{"formula": "Ti3NbPdPt", "sg": "I4/mmm", "xc": "DFT-r2SCAN", "remark": "doubtful: the cell and its end members may not have kept one structure", "energy of mixing from Ti3NbPd2 and Ti3NbPt2 in the P4/mmm structure [meV/atom]": -17.52}